DFT results

HfSnN2 in R3m | r2SCAN+rVV10 | volume of the unit cell (hexagonal axes): 185.2 Å³ | number of formula units Z: 3 | volume per atom: 15.43 Å³
δ-NaAsSe2 | RPBE | unit cell volume: 2005 Å³ | number of formula units Z: 16 | volume per atom: 31.33 Å³